## AgIn2BiTe2 [I-4m2]
PET-OMat-S (machine-learned potential) results
unit cell volume: 441.8 Å³
number of formula units Z: 2

## La<sub>4</sub>RuPt<sub>3</sub> [Pmm2]
r2SCAN results
unit cell volume: 197.8 Å³
number of formula units Z: 1

## K<sub>2</sub>BeMnCl<sub>6</sub> [R32]
r2SCAN+U+rVV10 results
unit cell volume (hexagonal axes): 919.5 Å³
number of atoms in the cell: 30

## MgCdTeS [Cm]
PBEsol results
conventional cell volume: 453.9 Å³
number of formula units Z: 4
volume per atom: 28.37 Å³

## β-BeO
r2SCAN+rVV10 results
unit cell volume: 56.62 Å³
number of atoms in the cell: 8
volume per atom: 7.078 Å³

## Os4B5 [P-6m2]
r2SCAN results
volume of the unit cell: 177.8 Å³
number of atoms in the cell: 18

## MgYAg [P-62m]
r2SCAN results
unit cell volume: 210.9 Å³
number of atoms in the cell: 9

## Ca2Pd3Zn [R-3m]
LDA results
cell volume V (hexagonal axes): 316.3 Å³
number of formula units Z: 3

## Ag8PbMg16CdGa6S32 [P1]
r2SCANh results
unit cell volume: 1441 Å³
number of atoms in the cell: 64

## B2 TiNi [Pm-3m]
r2SCAN results
cell volume (Z = 1): 26.70 Å³
volume per atom: 13.35 Å³

## MoPb2 [P6222]
r2SCAN results
cell volume V (9 atoms): 198.7 Å³

## GeSe<sub>2</sub> [I-42d]
PBEsol results
volume of the conventional unit cell (Z = 4): 325.5 Å³

## Li [Fm-3m]
r2SCAN results
unit-cell volume (4 atoms): 84.46 Å³
volume per atom: 21.11 Å³

## Rh<sub>2</sub>VSn [I4/mmm]
r2SCAN results
volume of the unit cell: 122.2 Å³
number of atoms in the cell: 8

## ScAl3O6 [P1]
r2SCAN results
unit cell volume (Z = 1): 136.6 Å³

## CsAu<sub>3</sub>Se<sub>2</sub> [P-3m1]
rev-vdW-DF2 results
conventional cell volume: 180.7 Å³
number of formula units Z: 1
volume per atom: 30.12 Å³